Ti₂MgCaO₆ in R3, #146 by DFT-r2SCAN => electron polaron level depth (E_CBM − ε_pol) 1.67 eV, self-trapping energy EST for electrons 0.66 eV, electron self-trapping energy at a metal or metalloid site 0.66 eV
NbTlB₂O₆ in Pna2₁, #33 by DFT-r2SCAN => electron polaron level depth (E_CBM − ε_pol) 1.77 eV, self-trapping energy EST for electrons 0.67 eV